hafnium tantalum germanide (Hf2TaGe2) [P4/mbm, #127] by DFT (r2SCAN) => volume of the conventional unit cell 178.2 Å³, number of atoms in the cell 10
Lu24Cu7FeO48 [P-1] by r2SCAN+U => volume of the conventional unit cell (Z = 1) 976.8 Å³
YZrAu4Zn2 intermetallic [P4/mmm, #123] by DFT (r2SCAN) => volume of the conventional unit cell (Z = 1) 148.9 Å³, volume per atom 18.61 Å³
aluminum indium nitride (Al3InN4) [Pmmm, #47] by DFT-PBEsol => volume of the conventional unit cell 75.81 Å³, number of formula units Z 1
Sc3Zn2Al intermetallic [P4/mmm, #123] by DFT (r2SCAN) => volume of the conventional unit cell 112.4 Å³, number of atoms in the cell 6
GeSSe [P3m1, #156] by PBE+D3(BJ) => volume of the conventional unit cell 62.07 Å³, number of formula units Z 1, volume per atom 20.69 Å³
A15 Nb3Sb by DFT-PBE => volume of the conventional unit cell 147.6 Å³, number of formula units Z 2
WMoSe3Te [Pmc21, #26] by optB88-vdW => volume of the conventional unit cell (12 atoms) 275.7 Å³
Mo2S2SeTe [P3m1] by PBE+D3(BJ) => volume of the conventional unit cell 116.4 Å³, number of atoms in the cell 6
francium rubidium gadolinium fluoride (Fr2RbGdF6) [Fm-3m, #225] by DFT (r2SCAN) => volume of the conventional unit cell (Z = 4) 936.4 Å³
3C-SiC [F-43m] by rSCAN => volume of the conventional unit cell 82.25 Å³, number of formula units Z 4
MnCuPt8 intermetallic [P4/m, #83] by DFT-PBEsol (remark: not the ground state) => volume of the conventional unit cell (10 atoms) 145.4 Å³
K2RuSn4 intermetallic [I4/mcm, #140] by DFT (r2SCAN) => volume of the conventional unit cell 1023 Å³, number of formula units Z 4
K2[B(OH)3](C4H2O4) [P212121, #19] by DFT (r2SCAN) => volume of the conventional unit cell (Z = 4) 885.4 Å³
Pt3S3TeSe2 [Cm, #8] by rVV10 => volume of the conventional unit cell (18 atoms) 391.6 Å³
HfTi4C4N [R-3m] by DFT (r2SCAN) => volume of the conventional unit cell (hexagonal axes, Z = 3) 314.7 Å³
cadmium tin oxide (CdSnO2) [P4mm, #99] by rev-vdW-DF2 => volume of the conventional unit cell 69.62 Å³, number of atoms in the cell 4
chalcopyrite AgFeSe2 by OFR2 => volume of the conventional unit cell 369.0 Å³, number of atoms in the cell 16, volume per atom 23.06 Å³
SrPb2Br6·5H2O [C2/c, #15] by DFT (r2SCAN) => volume of the conventional unit cell 1600 Å³, number of formula units Z 4, volume per atom 16.67 Å³
Li2BeGeS4 [I-4, #82] by DFT (r2SCAN) => volume of the conventional unit cell (Z = 2) 293.9 Å³
hexagonal P4O10 [R3c] by DFT-PBE (remark: it relaxed far from the starting structure) => volume of the conventional unit cell (hexagonal axes) 1635 Å³, number of atoms in the cell 84
Zn5SSe4 [R3m, #160] by DFT (LDA) => volume of the conventional unit cell (hexagonal axes, 30 atoms) 635.3 Å³
titanium tantalum germanide (Ti3TaGe2) [P2/m, #10] by MACE-MPA-0 (machine-learned potential) => volume of the conventional unit cell 96.87 Å³, number of atoms in the cell 6, volume per atom 16.14 Å³
YAlO3 [R-3] by PET-OMat-S (machine-learned potential) => volume of the conventional unit cell (hexagonal axes) 345.2 Å³, number of atoms in the cell 30